Calculated properties

Crystal & Space group & Method & DOS within ~0.4 eV of EF [states/eV per atom] \\
\hline
CaAuAgIn & F-43m & HISS & 0.314 \\